Computed values

formula	space group	theory	result
Cu3PO4	Pmn21	r2SCAN	cell volume V 184.6 Å³; number of formula units Z 2
MnRuPtNi9	P4mm	PBEsol	cell volume V (12 atoms) 134.3 Å³
WCu	P63/mmc	PET-MAD-S 1.6 (machine-learned potential)	cell volume V 59.79 Å³; number of atoms in the cell 4
GeSi2	Cmcm	PET-OMat-S (machine-learned potential)	cell volume V (Z = 4) 211.5 Å³
Sc5Pb4	C2/m	GAM	cell volume V (Z = 2) 455.4 Å³
Li2CeN2	P-3m1	PBEsol	cell volume V (Z = 1) 59.18 Å³
Rb3NbTe2Se2	Pnma	r²SCAN+rVV10	cell volume V 1224 Å³; number of formula units Z 4
TiTcO4	P-421m	r2SCAN	cell volume V 129.0 Å³; number of formula units Z 2; volume per atom 10.75 Å³
MgPtH6	Fm-3m	r2SCAN	cell volume V 349.1 Å³; number of atoms in the cell 32
FrLiS	Cmcm	PBEsol	cell volume V (Z = 4) 418.7 Å³
Ca3NiO4	R-3c	MACE-MPA-0 (machine-learned potential)	cell volume V (hexagonal axes) 643.3 Å³; number of formula units Z 6
double perovskite Cs2CuBiCl6	Fm-3m	PBEsol	cell volume V (40 atoms) 1113 Å³
Y3Au3Ag3In2Ga	Imm2	SOGGA	cell volume V (24 atoms) 470.8 Å³
Li3MgO	Pm-3m	MACE-MPA-0 (machine-learned potential)	cell volume V 69.18 Å³; number of atoms in the cell 5
K2ZnF4	I4/mmm	r2SCAN	cell volume V (Z = 2) 214.0 Å³; volume per atom 15.28 Å³
B2NP	Amm2	GFN1-xTB (tight binding)	cell volume V 292.8 Å³; number of atoms in the cell 24; volume per atom 12.20 Å³